Calculated properties

1. ScZnSi [P6_3/mmc, no. 194]: DFT-r2SCAN average Bader volume of Sc 11.5 Å^3, average Bader volume of Zn 16.4 Å^3, average Bader volume of Si 22.9 Å^3